First-principles data

Q: What does PBEsol give for Al2CaC2 (No. 164)?
A: The unit-cell volume is 64.27 Å³, the number of formula units Z is 1 and the volume per atom is 12.85 Å³.

Q: What does PBE give for Ni3MnC3 (No. 62)?
A: The unit cell volume is 267.4 Å³ and the number of atoms in the cell is 28.

Task: estimate the PBEsol result for BiLi2TlCl6 (No. 148).
Answer: unit cell volume (hexagonal axes, 30 atoms) 845.0 Å³

Task: estimate the PET-OMat-S (machine-learned potential) result for Na2N3Br (No. 127).
Answer: volume of the unit cell (Z = 2) 214.9 Å³

Q: What does PET-OMat-S (machine-learned potential) give for Sn2CdPbTe4 (No. 74)?
A: The unit-cell volume (Z = 4) is 1042 Å³.

Q: What does PET-OMat-S (machine-learned potential) give for Pd6AlSb (Amm2)?
A: The unit cell volume is 754.6 Å³ and the number of atoms in the cell is 48.

Q: What does PBE give for Mn2ZnSe4 (No. 227)?
A: The unit cell volume (56 atoms) is 1220 Å³ and the volume per atom is 21.79 Å³.

Task: estimate the r2SCAN result for W5V5Si6 (No. 38).
Answer: cell volume V 429.8 Å³ and number of formula units Z 2